DFT results

With r²SCAN, we obtain for Ga₃ZnSc₂ [Fmmm, orthorhombic] a field gradient Vzz (Zn) of 4.88 ×10²¹ V/m², a field gradient's asymmetry (Zn) of 0.03, a quadrupole coupling size (Zn) of 14.4 MHz and a highest NQR line (Zn) of 4.32 MHz.